First-principles data

formula & symmetry & system & method & remark & result \\
\hline
Li$_3$P$_7$ & P2$_1$2$_1$2$_1$ & positive charge carriers (holes) & r²SCAN with spin–orbit coupling & - & thermoelectric power (TEP) at 900 K with doping of 1e+18 per cubic centimetre 703 uV/K; thermoelectric power (TEP) at 900 K with doping of 1e+19 per cubic centimetre 505 uV/K; thermoelectric power (TEP) at 900 K with doping of 1e+20 per cubic centimetre 307 uV/K; thermoelectric power (TEP) at 900 K with doping of 1e+21 per cubic centimetre 118 uV/K \\
chalcopyrite ZnSnN2 & I-42d & holes & HSE06 with spin–orbit coupling & - & thermoelectric power (TEP) at 900 K with doping of 1e+18 per cubic centimetre 753 uV/K; thermoelectric power (TEP) at 900 K with doping of 1e+19 per cubic centimetre 563 uV/K; thermoelectric power (TEP) at 900 K with doping of 1e+20 per cubic centimetre 366 uV/K; thermoelectric power (TEP) at 900 K with doping of 1e+21 per cubic centimetre 180 uV/K \\
RbLi2(NH2)3 & Cmcm & holes & HSE06 with spin–orbit coupling & - & thermoelectric power (TEP) at 900 K with doping of 1e+18 per cubic centimetre 754 uV/K; thermoelectric power (TEP) at 900 K with doping of 1e+19 per cubic centimetre 556 uV/K; thermoelectric power (TEP) at 900 K with doping of 1e+20 per cubic centimetre 358 uV/K; thermoelectric power (TEP) at 900 K with doping of 1e+21 per cubic centimetre 162 uV/K \\
Cs$_2$Zn$_3$S$_4$ & Ibam & positive charge carriers (holes) & r²SCAN with spin–orbit coupling & - & thermoelectric power (TEP) at 900 K with doping of 1e+18 per cubic centimetre 784 uV/K; thermoelectric power (TEP) at 900 K with doping of 1e+19 per cubic centimetre 586 uV/K; thermoelectric power (TEP) at 900 K with doping of 1e+20 per cubic centimetre 389 uV/K; thermoelectric power (TEP) at 900 K with doping of 1e+21 per cubic centimetre 199 uV/K \\
α-Bi$_2$O$_3$ & - & n-type conduction & HSE06 with spin–orbit coupling & - & thermoelectric power (TEP) at 900 K with doping of 1e+18 per cubic centimetre -705 uV/K; thermoelectric power (TEP) at 900 K with doping of 1e+19 per cubic centimetre -507 uV/K; thermoelectric power (TEP) at 900 K with doping of 1e+20 per cubic centimetre -311 uV/K; thermoelectric power (TEP) at 900 K with doping of 1e+21 per cubic centimetre -130 uV/K \\
cubic RbCdF3 & Pm-3m & electrons & HSE06 with spin–orbit coupling & - & thermoelectric power (TEP) at 900 K with doping of 1e+18 per cubic centimetre -532 uV/K; thermoelectric power (TEP) at 900 K with doping of 1e+19 per cubic centimetre -336 uV/K; thermoelectric power (TEP) at 900 K with doping of 1e+20 per cubic centimetre -154 uV/K \\
AsSe$_2$ & C2/m & positive charge carriers (holes) & r²SCAN with spin–orbit coupling & The undoped crystal's own electrons and holes change the coefficient by 10 μV/K or more up to 10¹⁹ per cm³ at 900 K, and the second set's often at heavier doping and lower temperature too. Those values hang on the gap, and on giving electrons and holes the same relaxation time. r2SCAN usually makes a gap too narrow. HSE06 gives these bands a gap of 1.06 eV & thermoelectric power (TEP) at 900 K with doping of 1e+18 per cubic centimetre 182 uV/K; thermoelectric power (TEP) at 900 K with doping of 1e+19 per cubic centimetre 400 uV/K; thermoelectric power (TEP) at 900 K with doping of 1e+20 per cubic centimetre 233 uV/K; thermoelectric power (TEP) at 900 K with doping of 1e+21 per cubic centimetre 102 uV/K \\
SnNb$_2$O$_6$ & R3 & positive charge carriers (holes) & HSE06 with spin–orbit coupling & - & thermoelectric power (TEP) at 900 K with doping of 1e+18 per cubic centimetre 755 uV/K; thermoelectric power (TEP) at 900 K with doping of 1e+19 per cubic centimetre 557 uV/K; thermoelectric power (TEP) at 900 K with doping of 1e+20 per cubic centimetre 357 uV/K; thermoelectric power (TEP) at 900 K with doping of 1e+21 per cubic centimetre 147 uV/K \\
BaSi6ON8 & Imm2 & holes & HSE06 with spin–orbit coupling & - & thermoelectric power (TEP) at 900 K with doping of 1e+18 per cubic centimetre 823 uV/K; thermoelectric power (TEP) at 900 K with doping of 1e+19 per cubic centimetre 625 uV/K; thermoelectric power (TEP) at 900 K with doping of 1e+20 per cubic centimetre 426 uV/K; thermoelectric power (TEP) at 900 K with doping of 1e+21 per cubic centimetre 228 uV/K \\
K3MnCrO8 & R3m & holes & HSE06 with spin–orbit coupling & - & thermoelectric power (TEP) at 900 K with doping of 1e+18 per cubic centimetre 831 uV/K; thermoelectric power (TEP) at 900 K with doping of 1e+19 per cubic centimetre 632 uV/K; thermoelectric power (TEP) at 900 K with doping of 1e+20 per cubic centimetre 434 uV/K; thermoelectric power (TEP) at 900 K with doping of 1e+21 per cubic centimetre 242 uV/K \\
CuScHfS$_4$ & Imma & positive charge carriers (holes) & HSE06 with spin–orbit coupling & - & thermoelectric power (TEP) at 900 K with doping of 1e+18 per cubic centimetre 580 uV/K; thermoelectric power (TEP) at 900 K with doping of 1e+19 per cubic centimetre 484 uV/K; thermoelectric power (TEP) at 900 K with doping of 1e+20 per cubic centimetre 292 uV/K; thermoelectric power (TEP) at 900 K with doping of 1e+21 per cubic centimetre 122 uV/K \\
Na2LiAlP2 & Cmce & holes & r²SCAN with spin–orbit coupling & - & thermoelectric power (TEP) at 900 K with doping of 1e+18 per cubic centimetre 761 uV/K; thermoelectric power (TEP) at 900 K with doping of 1e+19 per cubic centimetre 562 uV/K; thermoelectric power (TEP) at 900 K with doping of 1e+20 per cubic centimetre 364 uV/K; thermoelectric power (TEP) at 900 K with doping of 1e+21 per cubic centimetre 169 uV/K \\
Sc2GeO5 & C2/c & electrons & r²SCAN with spin–orbit coupling & - & thermoelectric power (TEP) at 900 K with doping of 1e+18 per cubic centimetre -771 uV/K; thermoelectric power (TEP) at 900 K with doping of 1e+19 per cubic centimetre -573 uV/K; thermoelectric power (TEP) at 900 K with doping of 1e+20 per cubic centimetre -376 uV/K; thermoelectric power (TEP) at 900 K with doping of 1e+21 per cubic centimetre -187 uV/K \\
TiMo$_2$Se$_4$S$_2$ & P3m1 & n-type conduction & HSE06 with spin–orbit coupling & - & thermoelectric power (TEP) at 900 K with doping of 1e+18 per cubic centimetre 30 uV/K; thermoelectric power (TEP) at 900 K with doping of 1e+19 per cubic centimetre 27 uV/K; thermoelectric power (TEP) at 900 K with doping of 1e+20 per cubic centimetre -7 uV/K; thermoelectric power (TEP) at 900 K with doping of 1e+21 per cubic centimetre -117 uV/K \\
Ba3CrN3 & P63/m & electrons & HSE06 with spin–orbit coupling & - & thermoelectric power (TEP) at 900 K with doping of 1e+18 per cubic centimetre -21 uV/K; thermoelectric power (TEP) at 900 K with doping of 1e+19 per cubic centimetre -21 uV/K; thermoelectric power (TEP) at 900 K with doping of 1e+20 per cubic centimetre -22 uV/K; thermoelectric power (TEP) at 900 K with doping of 1e+21 per cubic centimetre -4 uV/K \\
Ga$_2$P$_3$O$_9$F$_3$ & P6$_3$/m & n-type conduction & HSE06 with spin–orbit coupling & - & thermoelectric power (TEP) at 900 K with doping of 1e+18 per cubic centimetre -558 uV/K; thermoelectric power (TEP) at 900 K with doping of 1e+19 per cubic centimetre -361 uV/K; thermoelectric power (TEP) at 900 K with doping of 1e+20 per cubic centimetre -175 uV/K \\
AgGaOS & P2$_1$/c & positive charge carriers (holes) & r²SCAN with spin–orbit coupling & The undoped crystal's own electrons and holes change the coefficient by 10 μV/K or more up to 10¹⁸ per cm³ at 900 K, and the second set's often at heavier doping and lower temperature too. Those values hang on the gap, and on giving electrons and holes the same relaxation time. r2SCAN usually makes a gap too narrow. HSE06 gives these bands a gap of 1.91 eV & thermoelectric power (TEP) at 900 K with doping of 1e+18 per cubic centimetre 764 uV/K; thermoelectric power (TEP) at 900 K with doping of 1e+19 per cubic centimetre 612 uV/K; thermoelectric power (TEP) at 900 K with doping of 1e+20 per cubic centimetre 414 uV/K; thermoelectric power (TEP) at 900 K with doping of 1e+21 per cubic centimetre 215 uV/K \\
SrHg2Sn2 & C2/m & electrons & r²SCAN with spin–orbit coupling & The undoped crystal's own electrons and holes change the coefficient by 10 μV/K or more up to 10²¹ per cm³ at 300 K, up to 10²¹ at 600 K and up to 10²¹ at 900 K, and the second set's often at heavier doping and lower temperature too. Those values hang on the overlap, and on giving electrons and holes the same relaxation time. r2SCAN can close a real gap & thermoelectric power (TEP) at 900 K with doping of 1e+18 per cubic centimetre -11 uV/K; thermoelectric power (TEP) at 900 K with doping of 1e+19 per cubic centimetre -11 uV/K; thermoelectric power (TEP) at 900 K with doping of 1e+20 per cubic centimetre -11 uV/K; thermoelectric power (TEP) at 900 K with doping of 1e+21 per cubic centimetre -12 uV/K \\
AgAlO$_2$ & P6$_3$/mmc & n-type conduction & r²SCAN with spin–orbit coupling & - & thermoelectric power (TEP) at 900 K with doping of 1e+18 per cubic centimetre -588 uV/K; thermoelectric power (TEP) at 900 K with doping of 1e+19 per cubic centimetre -391 uV/K; thermoelectric power (TEP) at 900 K with doping of 1e+20 per cubic centimetre -202 uV/K \\
Sr$_2$CaBi$_2$ & P-3m1 & n-type conduction & HSE06 with spin–orbit coupling & - & thermoelectric power (TEP) at 900 K with doping of 1e+18 per cubic centimetre -147 uV/K; thermoelectric power (TEP) at 900 K with doping of 1e+19 per cubic centimetre -197 uV/K; thermoelectric power (TEP) at 900 K with doping of 1e+20 per cubic centimetre -133 uV/K \\
CsAg(NO$_3$)$_2$ & C2/m & n-type conduction & HSE06 with spin–orbit coupling & - & thermoelectric power (TEP) at 900 K with doping of 1e+18 per cubic centimetre -787 uV/K; thermoelectric power (TEP) at 900 K with doping of 1e+19 per cubic centimetre -588 uV/K; thermoelectric power (TEP) at 900 K with doping of 1e+20 per cubic centimetre -390 uV/K; thermoelectric power (TEP) at 900 K with doping of 1e+21 per cubic centimetre -191 uV/K \\
Ga2SnO4 & Ama2 & electrons & HSE06 with spin–orbit coupling & - & thermoelectric power (TEP) at 900 K with doping of 1e+18 per cubic centimetre -739 uV/K; thermoelectric power (TEP) at 900 K with doping of 1e+19 per cubic centimetre -541 uV/K; thermoelectric power (TEP) at 900 K with doping of 1e+20 per cubic centimetre -344 uV/K; thermoelectric power (TEP) at 900 K with doping of 1e+21 per cubic centimetre -156 uV/K \\
TaRuAs & F-43m & electrons & r²SCAN with spin–orbit coupling & The undoped crystal's own electrons and holes change the coefficient by 10 μV/K or more up to 10¹⁸ per cm³ at 900 K, and the second set's often at heavier doping and lower temperature too. Those values hang on the gap, and on giving electrons and holes the same relaxation time. r2SCAN usually makes a gap too narrow. HSE06 gives these bands a gap of 1.32 eV & thermoelectric power (TEP) at 900 K with doping of 1e+18 per cubic centimetre -403 uV/K; thermoelectric power (TEP) at 900 K with doping of 1e+19 per cubic centimetre -436 uV/K; thermoelectric power (TEP) at 900 K with doping of 1e+20 per cubic centimetre -256 uV/K; thermoelectric power (TEP) at 900 K with doping of 1e+21 per cubic centimetre -128 uV/K \\
PbAs$_2$O$_6$ & P-31m & positive charge carriers (holes) & r²SCAN with spin–orbit coupling & - & thermoelectric power (TEP) at 900 K with doping of 1e+18 per cubic centimetre 670 uV/K; thermoelectric power (TEP) at 900 K with doping of 1e+19 per cubic centimetre 472 uV/K; thermoelectric power (TEP) at 900 K with doping of 1e+20 per cubic centimetre 281 uV/K; thermoelectric power (TEP) at 900 K with doping of 1e+21 per cubic centimetre 133 uV/K \\